Simulation summary

With r²SCAN, of the electrons alone, we obtain for Cl4Li2Pd in C2/m an index of refraction of 1.867.